First-principles data

formula & space group & method & remark & result \\
\hline
Fe₂Ta₂TiGeC₃ & P4/mmm, #123 & DFT (r2SCAN) & - & volume of the unit cell (9 atoms) 102.9 Å³ \\
VKBr₂F₂ & P4/mmm, #123 & r2SCAN+U+rVV10 & - & volume of the unit cell (Z = 1) 132.0 Å³ \\
W₃MoO₁₂ & Pm, #6 & PET-MAD-S 1.6 (machine-learned potential) & - & volume of the unit cell 223.9 Å³; number of formula units Z 1; volume per atom 13.99 Å³ \\
Co2Pt & I4/mmm & DFT-PBEsol & - & volume of the unit cell 72.70 Å³; number of atoms in the cell 6 \\
MgSiAs₂ (magnesium silicon arsenide) & Pna2₁, #33 & DFT (r2SCAN) & - & volume of the unit cell (Z = 4) 376.0 Å³ \\
NiPtAl2 & Fm-3m & DFT-PBE & - & volume of the unit cell 216.2 Å³; number of atoms in the cell 16; volume per atom 13.51 Å³ \\
Cd4OS3 & Pmn21 & HSE06+D3 & - & volume of the unit cell (16 atoms) 352.0 Å³ \\
AuVTi₂ & Ama2, #40 & DFT (r2SCAN) & - & volume of the unit cell (16 atoms) 249.6 Å³; volume per atom 15.60 Å³ \\
ReSTe & F4̄3m, #216 & PET-OMAD-S (machine-learned potential) & - & volume of the unit cell 1012 Å³; number of formula units Z 16 \\
Sc₃CuSiS₇ & R3̄, #148 & DFT (r2SCAN) & - & volume of the unit cell (hexagonal axes, Z = 6) 1491 Å³ \\
OsCrSr₂O₆ & P3̄m1, #164 & r2SCAN+U & - & volume of the unit cell (Z = 3) 368.4 Å³; volume per atom 12.28 Å³ \\
BeYO₂F & Pnma, #62 & DFT (r2SCAN) & - & volume of the unit cell (20 atoms) 239.2 Å³; volume per atom 11.96 Å³ \\
Zr₆Al₄Y₆N₉ & P3̄m1, #164 & DFT (r2SCAN) & - & volume of the unit cell 1136 Å³; number of atoms in the cell 75; volume per atom 15.15 Å³ \\
NbHfN₂ & P6̄m2, #187 & DFT (r2SCAN) & - & volume of the unit cell 44.44 Å³; number of atoms in the cell 4 \\
WO₅P & Pna2₁, #33 & r2SCAN+U & - & volume of the unit cell 392.0 Å³; number of atoms in the cell 28 \\
SnTeO₄ & C2/c, #15 & r2SCAN+rVV10 & - & volume of the unit cell (24 atoms) 291.8 Å³; volume per atom 12.16 Å³ \\
RuSrPF & P4/nmm, #129 & DFT (r2SCAN) & - & volume of the unit cell 139.8 Å³; number of formula units Z 2 \\
BiZr₂Sb & R3m, #160 & DFT (r2SCAN) & - & volume of the unit cell (hexagonal axes, Z = 3) 309.6 Å³ \\
Zn3Al & I4/mmm & DFT (LDA) & - & volume of the unit cell (8 atoms) 114.2 Å³ \\
Mg2AsN3 & Cmc21 & vdW-DF3-opt1 & - & volume of the unit cell (Z = 4) 292.9 Å³; volume per atom 12.20 Å³ \\
Ga₃FeZn₈O₉N₃ & P1, #1 & DFT (r2SCAN) & - & volume of the unit cell (Z = 1) 282.5 Å³ \\
PtPdTi₁₀ & C2/m, #12 & TM & - & volume of the unit cell 390.8 Å³; number of atoms in the cell 24 \\
CaGe₂O₅ & P1̄, #2 & rigid-ion Morse (force field) & doubtful & volume of the unit cell (16 atoms) 189.1 Å³ \\
hexagonal barium difluoride & - & DFT-PBE & - & volume of the unit cell 106.0 Å³; number of formula units Z 2 \\